DFT results

## YCu4 (001) surface (I4/mmm, No. 139), 8.9-Å-thick slab
PBEsol results
work function: 3.56 eV

## Mn3Ir on a-SiO2
r2SCAN results
remark: a learned potential made the glass
effective work function: 4.602 eV
work function of the parted electrode: 4.640 eV
unrelaxed work of separation: 1.064 J/m²

## AlTa4Se8 (F-43m, No. 216)
r2SCAN results
nearest neighbours (Al–Se): 2.42 Å
nearest neighbours (Ta–Se): 2.52 Å

## Fr3RbAg4 (Pmmm, No. 47)
r2SCAN results
density of states within about 0.4 eV of the Fermi level: 0.074 states/eV per atom

## ordered In0.5Ga0.5Sb (C2/m, No. 12)
r2SCAN+rVV10 results
formation energy: -0.03 eV/atom

## NiZnAl4 (P4/mmm), spin-orbit: if heavy
r2SCAN results
resistivity at 300 K of a square wire 8 nm wide in r2SCAN, with any correction for spin-orbit coupling: 13.2 μΩ cm

## Sr5AlI5 (C2/m, No. 12)
r2SCAN+rVV10 results
nearest neighbours (Sr–Al): 3.10 Å
nearest neighbours (Sr–I): 3.34 Å

## Y2SiTe (I41/amd, No. 141), temperature: 300, grain: 20
r2SCAN+rVV10 results
share of the heat-carrying phonons' scattering that is by four-phonon collisions at 300 K by the Boltzmann equation in r2SCAN: 9.7 %
free path beyond which half of the heat is carried at 300 K by the Boltzmann equation in r2SCAN: 44.0 nm

## BiSbTe2S (R3m, No. 160)
HSE06 + spin-orbit coupling results
undoped Seebeck coefficient with scattering by density of states (300 K): -42 μV/K

## Y2RhAuIn4 (Amm2, No. 38)
r2SCAN results
electrons per atom (filled shells, Y 4d): 2.0
band centre from the Fermi level (filled shells, Y 4d): -2.27 eV
electrons per atom (filled shells, Rh 4d): 8.4
band centre from the Fermi level (filled shells, Rh 4d): -2.20 eV
electrons per atom (filled shells, Au 5d): 9.5
band centre from the Fermi level (filled shells, Au 5d): -5.33 eV

## LiLa2AgO2S2 (P-4m2, No. 115)
r2SCAN results
electrons per atom (filled shells, Ag 4d): 9.8
band centre from the valence band top (filled shells, Ag 4d): -3.61 eV
electrons per atom (filled shells, La 5d): 1.2
band centre from the valence band top (filled shells, La 5d): -3.09 eV
electrons per atom (filled shells, La 4f): 0.2
band centre from the valence band top (filled shells, La 4f): -2.24 eV

## W2MoS6 (P3m1)
r2SCAN+rVV10 results
energy above hull: 8 meV/atom
cohesive energy: 5.52 eV/atom
density: 6.49 g/cm³
formation energy with spin-orbit coupling: -0.916 eV/atom

## CdGeN2 (I-42d, No. 122), C-for-N substitution (C_N), assuming phase equilibrium with the bulk decomposition products
r2SCAN with HSE06 band edges results
formation energy with Fermi level at valence band top (charge +3): 2.46 eV
formation energy with Fermi level at valence band top (charge +2): 2.61 eV
formation energy with Fermi level at valence band top (charge 0): 3.12 eV
formation energy with Fermi level at valence band top (charge -1): 4.60 eV

## Li2HgSiTe4 (I-42m)
r2SCAN+rVV10 results
bulk modulus: 31 GPa

## CsNaSn2Sb2 (P3m1)
r2SCAN+rVV10 results
formation energy: -0.38 eV/atom

## orthorhombic ZnSiN2 (Pna21, No. 33), vacant Si site (Va_Si), at the allowed chemical potentials that minimize its formation energy
r2SCAN with HSE06 band edges results
remark: further charges may be stable
formation energy with Fermi level at valence band top (charge +4): 3.34 eV
formation energy with Fermi level at valence band top (charge +3): 4.05 eV
formation energy with Fermi level at valence band top (charge +2): 5.16 eV
formation energy with Fermi level at valence band top (charge +1): 6.89 eV
formation energy with Fermi level at valence band top (charge 0): 8.88 eV
formation energy with Fermi level at valence band top (charge -3): 15.00 eV

## Sr2Ag6Zn (P-3m1, No. 164)
r2SCAN results
permittivity at 633 nm (ε1): -15
permittivity at 633 nm (ε2): 11

## Zr3RhGa5 (P-62m)
r2SCAN results
reflectance (450 nm): 51 %
reflectance (550 nm): 53 %
reflectance (633 nm): 52 %
reflectance (650 nm): 52 %

## Zn3CoO4 (Pmn21)
r2SCAN+U results
electron mass (along c): 0.25 m_e
electron mass (along b): 0.26 m_e
electron mass (along a): 0.26 m_e

## ferroelectric LiTaO3 (R3c), interstitial Ta, in the growth that favours it most
r2SCAN with HSE06 band edges results
remark: further charges may be stable
formation energy with Fermi level in mid gap: -4.92 eV

## V5CoIr4 (P4/mmm, No. 123)
r2SCAN results
colour CIELAB (L*): 81
colour CIELAB (a*): 0.00
colour CIELAB (b*): -2
colour CIELAB (C*): 2

## Sm4MgRh (F-43m, No. 216)
r2SCAN results
mean ε2 of the transitions between bands from 800 to 2500 nm: 46.3
mean absorption of a small sphere in water from 700 to 1350 nm: 5.4 μm² per μm³
mean absorption of a small sphere in water from 400 to 700 nm: 16.2 μm² per μm³

## Tl3Y2BiSe6 (C2/m, No. 12)
r2SCAN + spin-orbit coupling results
valence spin splitting: 0.00 meV
valence spin splitting coefficient α: 0.00 eV Å
conduction spin splitting: 0.00 meV
conduction spin splitting coefficient α: 0.00 eV Å

## Y5CTe4 (I4, No. 79)
r2SCAN+rVV10 results
mean interband ε2 from 800 to 2500 nm: 6.2

## VMn3Te8 (R-3m, No. 166), sheet, 1 monolayer
r2SCAN+rVV10 results
cleavage energy: 0.38 J/m2

## Ba3SrTc2N6 (P-3m1)
r2SCAN results
field gradient Vzz (Sr): -9.39 ×10²¹ V/m²
field gradient's asymmetry (Sr): 0.00
quadrupole coupling size (Sr): 69.2 MHz
highest NQR line (Sr): 11.5 MHz
field gradient Vzz (Tc): 22.7 ×10²¹ V/m²
field gradient's asymmetry (Tc): 0.00

## Ag2ICl6 (C2/c, No. 15)
r2SCAN+rVV10 results
plasma frequency: 1.85 eV
rms Fermi velocity: 3.24 ×10⁵ m/s
resistivity times mean free path: 48.0 ×10⁻¹⁶ Ω m²
lowest plasma frequency: 0.13 eV
highest plasma frequency: 3.19 eV
resistivity times mean free path along best axis: 16.1 ×10⁻¹⁶ Ω m²

## LiAuF2 (R-3m)
HSE06 results
density: 8.125 g/cm³
mean distance to the nearest neighbour: 2.043 Å
mean distance from F to its nearest neighbour: 2.041 Å

## La6Ru2In (C2/m, No. 12)
r2SCAN results
formation energy: -0.34 eV/atom

## glassy S0.58As0.37Ag0.05
r2SCAN+rVV10 results
remark: a learned potential made the glass; this method failed its lab check; its conductivities tend to be low
Allen-Feldman thermal conductivity at 300 K: 0.201 W/(m K)
thermal diffusivity at 300 K: 0.133 mm²/s

## LiGeSbTe3 (P3m1, No. 156)
HSE06 results
calculated least direct gap: 1.23 eV
calculated band gap with spin-orbit coupling: 0.68 eV
density: 5.81 g/cm³
energy above competing phases: 40 meV/atom

## Ni3In2Ga (P-6m2, No. 187)
r2SCAN results
phonon-limited resistivity at 300 K: 8.4 μΩ cm